Simulation summary

[r²SCAN with spin-orbit coupling] Bi3Pt2Li (#160): mean spin splitting at the Fermi level in r2SCAN = 168 meV
[r²SCAN with spin-orbit coupling] ullmannite-type PdSbS (P213): mean spin splitting at the Fermi level in r2SCAN = 18 meV